Compound; Space group; Case; Theory; Remark; Result
LaVO4; P4/nbm; -; DFT (r2SCAN); -; "n(La 5d) per atom summed over filled states 1.0; centroid of the occupied La 5d PDOS (E_VBM = 0) -2.98 eV; n(La 4f) per atom summed over filled states 0.2; centroid of the occupied La 4f PDOS (E_VBM = 0) -2.04 eV; n(V 3d) per atom summed over filled states 2.9; centroid of the occupied V 3d PDOS (E_VBM = 0) -3.33 eV"
AuInS; P21/c; In_S defect; r2SCAN with HSE06 band edges; further charges may be stable; "(3+/2+) defect level above the top of the valence band 0.69 eV; (3+/2+) defect level below the bottom of the conduction band 0.69 eV; (2+/+) defect level above the top of the valence band 0.80 eV; (2+/+) defect level below the bottom of the conduction band 0.58 eV; (+/0) defect level above the top of the valence band 1.05 eV; (+/0) defect level below the bottom of the conduction band 0.34 eV"
β-AlF3; -; H_i defect; r2SCAN with HSE06 band edges; -; "unpaired electron number in the q = +1 state 0.00; unpaired electron number in the q = 0 state 1; unpaired electron number in the q = -1 state 0.00"
double perovskite Cs2NaHoCl6; -; -; r2SCAN+rVV10; -; "crystallographic density D_x 3.71 g/cm^3; decomposition energy ΔE_d (compound minus competing phases) -30 meV per atom"
AgMgGaTe3; Cm; -; HSE06+D3; -; "calculated smallest direct gap 1.18 eV; calculated band gap in the presence of spin-orbit coupling 1.06 eV; crystallographic density D_x 5.36 g/cm^3; decomposition energy ΔE_d (compound minus competing phases) 53 meV per atom"
Ba2SeS; R-3m; -; r2SCAN and r2SCAN+rVV10; -; largest ω_LO among the polar modes 238 cm-1
Ga3Al; Imm2; -; DFT (r2SCAN); -; "lightness in the CIE L*a*b* color space 98; CIELAB a* 0.00; colour coordinate b* 0.00; CIELAB chroma C* 0.00"
SrNa2SiS3Se; Cm; -; hybrid DFT (HSE06); -; frequency of the lowest Γ-point optical mode (negative values denote imaginary frequencies) 70.82 cm-1
Ca5Al9; R-3m; -; DFT (r2SCAN); -; formation enthalpy -0.3 eV per atom
Sc3In2Al2N7; R-3m; -2% (0001) biaxial strain; DFT (r2SCAN); -; calculated bandgap 0.9 eV
Zn(NH3)CO3; Pna21; -; r2SCAN and r2SCAN+rVV10; signs depend on the cell's orientation; "linear electrooptic coefficient r42 (ionic term) -1.61 pm/V; linear electrooptic coefficient r33 (ionic term) -1.61 pm/V; linear electrooptic coefficient r23 (ionic term) -0.55 pm/V; linear electrooptic coefficient r13 (ionic term) 0.13 pm/V; linear electrooptic coefficient r51 (ionic term) -0.40 pm/V"
Hf2NbSe3Te3; P3m1; -; PBEsol+DMFT; -; "largest lasting magnetic moment of any d shell in the paramagnetic regime 0.298 μ_B; largest instantaneous d-shell magnetic moment 1.766 μ_B; QP mass enhancement 1.152"
Na4Ca2MgSi2N6; C2/m; -; DFT (r2SCAN); -; "a-axis lattice thermal conductivity at room temperature (r2SCAN, phonon BTE) 6.09 W/m·K; lattice thermal conductivity along the b axis at room temperature (BTE, r2SCAN) 4.03 W/m·K; c-axis lattice thermal conductivity at room temperature from the Boltzmann transport equation with r2SCAN 5.80 W/m·K; phonon MFP at 50% of cumulative κ_L at room temperature from the Boltzmann transport equation with r2SCAN 14.3 nm; lattice contribution to the thermal conductivity at room temperature (directional average, single isotope per element, r2SCAN + BTE) 5.61 W/m·K; 4ph scattering rate Γ_4ph normalised by the total rate for heat-carrying modes at room temperature (BTE with r2SCAN force constants) 7.0 %"
In3ZrF7; P1; -; r2SCAN+rVV10; -; "n(In 5s) per atom summed over filled states 1.6; centroid of the occupied In 5s PDOS (E_VBM = 0) -2.29 eV; n(In 5p) per atom summed over filled states 0.7; centroid of the occupied In 5p PDOS (E_VBM = 0) -3.90 eV; n(Zr 4d) per atom summed over filled states 1.5; centroid of the occupied Zr 4d PDOS (E_VBM = 0) -6.50 eV"
Na2TlBr3; Immm; -; DFT (r2SCAN); -; hole eff. mass (directional harmonic avg.) 0.723 m_e
Sc6Sb3TeSe2; C2/m; -; DFT (r2SCAN); -; "lightness in the CIE L*a*b* color space 65; CIELAB a* 0.00; colour coordinate b* -3; CIELAB chroma C* 3"
SrIr3Al2; P6/mmm; Ir-193 Moessbauer spectrometry; DFT (r2SCAN); -; δ_IS (Ir, rel. to Ir metal) 0.31 mm/s
Ni2N; Pnnm; -; DFT (r2SCAN); -; DOS within ~0.4 eV of E_F 0.890 states/eV per atom
Cu6MgO8; Fm-3m; -; DFT (r2SCAN); -; "d ln M/d ln V 0.49; B 148 GPa"
wurtzite CdSe; P63mc; In on Cd's site, in the growth that favours it most; r2SCAN+rVV10 with HSE06 band edges; further charges may be stable; "formation energy in the +1 charge state with the Fermi level at the valence band maximum -1.23 eV; formation energy in the 0 charge state with the Fermi level at the valence band maximum 0.33 eV"
RbMnAlTe3; Cmcm; -; r2SCAN+rVV10; -; spacing between the uppermost valence band and the next one of like spin 0.69 eV
Au4Ag2Sn3; C2/m; -; hybrid DFT (HSE06); -; DOS within ~0.2 eV of E_F 0.259 states/eV per atom
TiNbAlC; P63mc; -; SevenNet-0 (machine-learned potential); -; energy per atom referenced to the P-3m1-ordered phase with 0% unlike pairs -23.68 meV per atom
LaIrZn; Pnma; -; DFT (r2SCAN); -; "zz component of the La electric-field-gradient tensor in its principal axis system 4.36 ×10²¹ V/m²; η_Q(La) 0.48; magnitude of the La quadrupole coupling constant 21.7 MHz; highest nuclear quadrupole resonance frequency of lanthanum 4.54 MHz; zz component of the Zn electric-field-gradient tensor in its principal axis system 1.94 ×10²¹ V/m²; η_Q(Zn) 1"
LuBrI2; P21/m; lattice fixed to that of LaBrI2; DFT (PBEsol); -; "frequency of the lowest Γ-point optical mode (negative values denote imaginary frequencies) 25.97 cm-1; average high-frequency dielectric constant 5.494; directionally averaged long-wavelength refractive index 2.344"
Cs3HF2; P-3m1; -; DFT (PBEsol); -; calculated bandgap 3.1 eV
BeHg2SSe2; Cmc21; -; PET-MAD-S 1.6 (machine-learned potential); -; formation enthalpy -0.5 eV per atom
B11 TiAu; P4/nmm; -; DFT (PBEsol); -; bulk modulus K 162 GPa
RbReH2Cl8; P-1; -; hybrid DFT (HSE06); -; calculated monolayer energy gap 1.08 eV
Sr8Sb5Te; I-4; -; r2SCAN+rVV10; -; "n(Sb 5s) per atom summed over filled states 1.8; mean energy of the filled antimony 5s states measured from the Fermi level -7.90 eV; n(Sb 5p) per atom summed over filled states 4.9; mean energy of the filled antimony 5p states measured from the Fermi level -0.97 eV; n(Te 5s) per atom summed over filled states 1.8; mean energy of the filled tellurium 5s states measured from the Fermi level -10.74 eV"
Y2TiVO6; P21/c; at 300 K; r2SCAN+U; -; "frequency at 50% cumulative lattice thermal conductivity 64 cm-1; frequency at 90% cumulative lattice thermal conductivity 224 cm-1"
AuGe3Te4; Amm2; -; r2SCAN+rVV10; -; bulk resistivity times mean free path along the axis where the product is largest 20.4 ×10⁻¹⁶ Ω m²